{"formula": "cubic TaRu7", "sg": "Fm-3m, #225", "xc": "DFT (PBEsol)", "cell volume (32 atoms) [Å³]": 443.0}
{"formula": "orthorhombic MnHfSe3", "sg": "Ama2, #40", "xc": "r2SCAN+rVV10", "unit-cell volume (20 atoms) [Å³]": 478.0, "volume per atom [Å³]": 23.90}
{"formula": "rhombohedral V2MoCo9", "sg": "R3m, #160", "xc": "r2SCAN meta-GGA", "cell volume (hexagonal axes) [Å³]": 395.3, "number of formula units Z": 3}
{"formula": "orthorhombic Zr2Co2Ir", "sg": "Immm, #71", "xc": "r2SCAN meta-GGA", "unit cell volume [Å³]": 157.5, "number of formula units Z": 2, "volume per atom [Å³]": 15.75}